First-principles data

According to r2SCAN+U, Rb2NaMnF6 (I4/mmm) has a Na quadrupolar coupling magnitude of 1.97 MHz, a highest nuclear quadrupole resonance frequency of sodium of 0.983 MHz, a V<sub>zz</sub>(Mn) of -8.94 ×10²¹ V/m², a quadrupole asymmetry parameter for manganese of 0.00, a Mn quadrupolar coupling magnitude of 71.3 MHz and a highest nuclear quadrupole resonance frequency of manganese of 21.4 MHz.

According to MACE-MPA-0 (machine-learned potential), CdHg<sub>5</sub>Se<sub>2</sub>Te<sub>4</sub> (Cm) has a K<sub>0</sub> of 37 GPa.

At the r²SCAN level, K2MnCr2S6 (C2/m) shows a shear modulus μ of 29.1 GPa, an E of 72.9 GPa, a Poisson's coefficient ν of 0.25, a ρ<sub>calc</sub> of 3.01 g/cm^3, a bulk modulus (K) of 47.6 GPa and a universal elastic anisotropy index of 1.2.

According to r²SCAN, C<sub>3</sub>N<sub>3</sub>Sb<sub>2</sub>Zr<sub>8</sub> (P-3m1) has a mean Zr Bader volume of 12.8 Å³, a mean C Bader volume of 14.7 Å³, a mean Sb Bader volume of 27.5 Å³ and a mean N Bader volume of 13.1 Å³.

At the DD-r2SCANH level, S<sub>2</sub>SeTeZn<sub>4</sub> (I-4) shows a calculated maximum gap around the Fermi energy of 2.959 eV and a calculated energy gap between occupied and unoccupied states of 2.959 eV.

At the r2SCAN+rVV10 level, non-crystalline 72.4In<sub>2</sub>O<sub>3</sub>-17.2SiO<sub>2</sub>-10.3SnO<sub>2</sub> (mol%) (remark: a learned potential made the glass) shows a c<sub>v</sub> (harmonic, 500 K) of 0.439 J/(g K) and a c<sub>v</sub> (harmonic, 600 K) of 0.453 J/(g K).

At the r2SCAN+rVV10 level, NbTe<sub>4</sub>Ti (P2/m) shows a C11 of 86.5 GPa, a C12 of 20.9 GPa, a C13 of 10.8 GPa, a C22 of 90.6 GPa, a C23 of 10.7 GPa and a C33 of 42.6 GPa.

At the r²SCAN level, Al<sub>3</sub>MnPd<sub>2</sub>Ti<sub>3</sub> (P-62m) shows a 400–700 nm absorption cross section per volume of a sphere in water in the small-particle limit of 12 μm²/μm³ and a 700–1350 nm absorption cross section per volume of a sphere in water in the small-particle limit of 3.6 μm²/μm³.

According to r2SCAN with HSE06 band edges, vanadium substituting for Zn in clinopyroxene CaGe<sub>2</sub>O<sub>6</sub>Zn (C2/c) (remark: further charges may be stable) has a (3+/2+) triple donor level above the valence band of 0.72 eV, a (3+/2+) triple donor level below the conduction band of 3.78 eV, a (2+/+) double donor level above the valence band of 1.91 eV, a (2+/+) double donor level below the conduction band of 2.59 eV, a (+/0) donor level above the valence band of 3.82 eV and a (+/0) donor level below the conduction band of 0.68 eV.

According to PET-MAD-S 1.6 (machine-learned potential), Ge<sub>3</sub>SnY<sub>3</sub> (Cmcm) has an aggregate shear-wave velocity V<sub>S</sub> of 2.644 km s⁻¹ and a θ<sub>D</sub> from elastic constants of 305.5 K.

According to r2SCAN+rVV10, In<sub>7</sub>S<sub>7</sub>Se<sub>2</sub> (C2/m) has an average volume per atom of 22.8 Å^3/atom.

At the r2SCAN + SOC level, ordered In<sub>0.5</sub>Ga<sub>1.5</sub>O<sub>3</sub> (Cm) shows an energy separation of the spin-split valence bands of 0.00 meV and a conduction-band spin splitting Δ<sub>c</sub> of 0.00 meV.

At the HSE06 level, AlAs<sub>5</sub>GaIn<sub>3</sub> (Cm) shows an average volume per atom of 26.1 Å^3/atom.

At the r2SCAN+rVV10 with HSE06 band edges level, BaO(100) (Fm-3m) on a BiI<sub>3</sub>(0001) (R-3) substrate shows a hole barrier from BaO into BiI<sub>3</sub> of 1.75 eV.

According to r²SCAN, Ca<sub>2</sub>FP (Pmmn) (at 300 K) has a frequency at 50% cumulative lattice thermal conductivity for 100 nm grains of 119 cm-1 and a frequency at 90% cumulative lattice thermal conductivity for 100 nm grains of 236 cm-1.

According to r2SCAN+rVV10, Mn<sub>2</sub>RhS<sub>6</sub> (C2/m) has an average volume per atom of 18.1 Å^3/atom.